DFT results

tetragonal TaIr$_{2}$Cu in P4/mmm, no. 123 was studied in SevenNet-l3i5 (machine-learned potential), where its conventional cell volume (4 atoms) equals 59.09 Å³. Within rev-vdW-DF2, tetragonal YHfCu$_{4}$ in P4/mmm, no. 123 is found to have a conventional cell volume (Z = 1) of 96.79 Å³. Within MACE-MPA-0 (machine-learned potential), trigonal Pt$_{3}$Ir$_{5}$Si$_{4}$ in P3m1, no. 156 is found to have a volume of the conventional unit cell (12 atoms) of 180.0 Å³. Within DFT (PBE), tetragonal MoTaN$_{2}$ in P4/mmm, no. 123 is found to have a unit-cell volume of 41.85 Å³, a number of atoms in the cell of 4 and a volume per atom of 10.46 Å³. Ruddlesden–Popper Li$_{2}$SrTa$_{2}$O$_{7}$ in I4/mmm, no. 139 was studied in MACE-MPA-0 (machine-learned potential), where its volume of the conventional unit cell equals 296.7 Å³, its number of atoms in the cell equals 24 and its volume per atom equals 12.36 Å³. W in Im-3m was studied in DFT (PBE), where its unit-cell volume equals 32.25 Å³ and its number of atoms in the cell equals 2. Within AM05, rhombohedral Ba$_{2}$PCl in R-3m, no. 166 is found to have a cell volume (hexagonal axes, 12 atoms) of 420.4 Å³ and a volume per atom of 35.03 Å³. Within GFN1-xTB (tight binding), rhombohedral ordered AlP$_{0.5}$As$_{0.5}$ in R-3m, no. 166 is found to have a volume of the unit cell (hexagonal axes, 12 atoms) of 201.4 Å³ and a volume per atom of 16.79 Å³. orthorhombic Hg$_{3}$ZnS$_{4}$ in Amm2, no. 38 was studied in r2SCAN meta-GGA, where its unit cell volume equals 390.4 Å³ and its number of formula units Z equals 2. Within HSE06 hybrid DFT, rhombohedral TiTa$_{2}$CrN$_{4}$ in R3m, no. 160 (remark: doubtful) is found to have a unit cell volume (hexagonal axes) of 236.4 Å³ and a number of atoms in the cell of 24. orthorhombic Bi in Pnma, no. 62 was studied in DFT-LDA, where its volume of the conventional unit cell (4 atoms) equals 130.5 Å³. Within r2SCAN meta-GGA, orthorhombic Li$_{3}$AgO$_{2}$ in Iba2, no. 45 is found to have a unit cell volume (24 atoms) of 253.0 Å³. Within HSE06 hybrid DFT, orthorhombic K$_{2}$NaSb in Cmcm, no. 63 is found to have a conventional cell volume of 633.0 Å³ and a number of atoms in the cell of 16. Within DFT (PBEsol), orthorhombic Fe$_{3}$Al$_{2}$ in Fdd2, no. 43 is found to have a cell volume of 483.2 Å³ and a number of formula units Z of 8. orthorhombic Y$_{2}$Cu$_{2}$Ga in Immm, no. 71 was studied in DFT (PBEsol), where its volume of the conventional unit cell (10 atoms) equals 190.1 Å³. Within PET-OMat-S (machine-learned potential), orthorhombic HfZr$_{2}$Ni$_{3}$Ga$_{3}$ in Amm2, no. 38 is found to have a unit cell volume of 282.4 Å³ and a number of atoms in the cell of 18. CdSiPAs in I212121 was studied in r2SCAN meta-GGA, where its cell volume V equals 360.7 Å³ and its number of atoms in the cell equals 16. Ni4Ge3As in Pm was studied in DFT (PBEsol), where its unit cell volume (8 atoms) equals 106.2 Å³ and its volume per atom equals 13.28 Å³. SrAg2Al2 in I4/mmm was studied in r2SCAN meta-GGA, where its conventional cell volume equals 221.1 Å³ and its number of atoms in the cell equals 10. Within r2SCAN+rVV10, CsZnFeSe3 in Ama2 is found to have a unit cell volume of 680.9 Å³, a number of formula units Z of 4 and a volume per atom of 28.37 Å³. chalcopyrite CuFeS$_{2}$ was studied in DFT (PBEsol) (remark: not the ground state; doubtful), where its unit cell volume equals 252.2 Å³ and its number of formula units Z equals 4. Within DFT (PBEsol), tetragonal Ta$_{3}$In in P4/mmm, no. 123 is found to have a unit cell volume (Z = 1) of 73.39 Å³. Within r2SCAN+rVV10, orthorhombic CoNi$_{2}$Si$_{6}$ in Immm, no. 71 is found to have a unit cell volume (18 atoms) of 227.5 Å³ and a volume per atom of 12.64 Å³. Within r2SCAN meta-GGA, orthorhombic V$_{12}$PdGa$_{3}$ in Pmmm, no. 47 is found to have a unit cell volume (16 atoms) of 218.9 Å³ and a volume per atom of 13.68 Å³.